Calculated properties

When bromine hopping between interstitial positions in SiC (3C, q=-1) is calculated with r2SCAN meta-GGA (remark: The final single points moved r2SCAN's barrier by -0.14 eV, so it depends on the k-points, or on which electronic state a run finds; this method missed its lab check), the migration energy for three-dimensional diffusion is 1.16 eV.
We ran r2SCAN meta-GGA on CuAu-type CuInS₂ and found that its Δa/a_0 in percent at a ΔV/V_0 of 1% is 0.32 and its relative change in cell parameter c (%) for a relative volume change of 1% is 0.36.
When Sc2MnAgC in P4/mmm (+1% uniaxial strain along [001]) is calculated with MACE-MPA-0 (machine-learned potential), the ω_max(Γ) of the simulation cell is 566.1 cm⁻¹, the strain energy is 0.529 meV atom⁻¹ and the uniaxial tensile stress (negative in compression) is 1.039 GPa.
When interstitial H in InAlSb2 in P-4m2 (in the growth that favours it most) is calculated with r2SCAN+rVV10 with HSE06 band edges, the defect formation energy ΔH_D,q (q = +1, E_F = E_V) is 1.47 eV and the defect formation energy ΔH_D,q (q = -1, E_F = E_V) is 2.30 eV.